Calculated properties

Task: estimate the MACE-MPA-0 (machine-learned potential) result for Hf2ZrN (space group Cmmm) (+2.4% uniaxial strain along [010], other dimensions held).
Answer: softest optical mode frequency at q = 0 (negative if unstable) 73.90 cm^-1